First-principles data

Measurements on GaF3 (R-3c) find a formation enthalpy of -1175 kJ/mol.
Task: estimate the PBE0 result for rhombohedral GaF3.
Answer: formation enthalpy -2.79 eV per atom